First-principles data

According to HSE06 hybrid DFT, tetragonal SrMg30MnO32 (P4/mmm) has a max. abs. magnetic moment per Mn atom (within atomic spheres) of 4.20 μ_B.
At the HSE06 hybrid DFT level, Bi2CoSbO8 (Cmmm) shows a max. abs. magnetic moment per Co atom (within atomic spheres) of 2.60 μ_B.
At the HSE06 hybrid DFT level, Sr2CuTeS5 (Cmc21) shows a max. abs. magnetic moment per Cu atom (within atomic spheres) of 0.38 μ_B and a max. abs. magnetic moment per S atom (within atomic spheres) of 0.12 μ_B.
According to HSE06 hybrid DFT, rhombohedral ZnTiMo(PO4)3 (R3c) has a max. abs. magnetic moment per Mo atom (within atomic spheres) of 1.64 μ_B.
At the HSE06 hybrid DFT level, rhombohedral CsFe(SeO3)(SeO4) (R32) shows a max. abs. magnetic moment per Fe atom (within atomic spheres) of 4.02 μ_B and a max. abs. magnetic moment per O atom (within atomic spheres) of 0.12 μ_B.
At the HSE06 hybrid DFT level, Mg14MnFeO16 (Pmmm) shows a max. abs. magnetic moment per Mn atom (within atomic spheres) of 4.16 μ_B and a max. abs. magnetic moment per Fe atom (within atomic spheres) of 3.40 μ_B.
At the HSE06 hybrid DFT level, monoclinic Rb5UO6 (C2/m) shows a max. abs. magnetic moment per O atom (within atomic spheres) of 0.15 μ_B.
At the HSE06 hybrid DFT level, monoclinic RbNa2PbF8 (P2/m) shows a max. abs. magnetic moment per F atom (within atomic spheres) of 0.48 μ_B.